We ran optB86b-vdW on Ti$_{2}$PdSi$_{2}$(1 0 0) surface in P4/mbm (12.4 Å film) (remark: doubtful: it includes the strain energy of another functional's geometry) and found that its surface formation energy is 2.3 J m-2.